First-principles data

| compound | symmetry | method | remark | result |
|---|---|---|---|---|
| Y₂MnTe₇ | Cmcm | r2SCAN+rVV10 | - | net magnetic moment 0.00 μB per formula unit |
| tolovkite (IrSbS) | P2₁3 | HSE06 | - | total magnetic moment 0.00 μB per formula unit |
| Cr₃Fe₂ | C2/m | GGA-PBE | another spin order may be lower | net magnetic moment 3.83 μB/formula unit |
| NaHf₁₂Ru₁₀Bi₄ | P4/mmm | r²SCAN | - | magnetic moment per formula unit 0.00 μB |
| NiHg2O | R3m | r²SCAN | the magnetic order is undecided | net moment 1.82 μB/formula unit |
| YReB₂ | Pnma | r²SCAN | - | total spin moment 0.00 μB per formula unit |
| PdNi₅ | Cmmm | LDA | - | net moment per formula unit 3.41 μB |
| Ba₂NiPdO₅ | P1̄ | r²SCAN | - | net moment 0.00 μB/formula unit |
| Co₂PtPd | Pmmm | GGA-PBEsol | another spin order may be lower | net magnetic moment per formula unit 4.40 μB |
| La₂Pd₅Ga₃ | Ibam | r²SCAN | - | magnetic moment per formula unit 0.00 μB |
| C₄H₁₄Br₂CoN₂O₆ | P2₁/c | HSE06 | another spin order may be lower | net moment 3.00 μB per formula unit |
| CoPdNi | P3m1 | GGA-PBEsol | another spin order may be lower | net moment 2.73 μB per formula unit |
| Cs₂Zn₃F₈ | C2/m | HSE06 | - | net magnetic moment per formula unit 0.00 μB |
| PtNi₃ | C2/c | GGA-PBE | another spin order may be lower | magnetic moment 2.43 μB/formula unit |
| VCl3 | R-3 | revPBE+D3 | - | net moment 2.0 μB/formula unit |
| AgAuSiSe₃ | Cc | r²SCAN | - | magnetic moment 0.00 μB/formula unit |
| L12 TmPt₃ | - | GGA-PBEsol | 4f moments left out | net moment 0.00 μB/formula unit |
| CuCrO₄ | Cmcm | GGA-PBEsol | - | total magnetic moment per formula unit 1.00 μB |
| MgSiO₃ | P2₁ | SCAN | - | net magnetic moment 0.00 μB per formula unit |
| Sn₂P₂SeS₅ | Pc | r²SCAN | - | net magnetic moment 0.00 μB/formula unit |
| Ta₄CoAl₃ | Cm | r²SCAN | another spin order may be lower | net moment per formula unit 2.28 μB |
| FeF₄ | P2₁/c | r2SCAN+U+rVV10 | - | magnetic moment 0.00 μB per formula unit |
| Bi3InSe6 | R3m | r2SCAN+rVV10 | - | total spin moment 0.00 μB per formula unit |
| Zr₅RuSb₂ | Pbcn | GGA-PBEsol | - | net magnetic moment per formula unit 0.00 μB |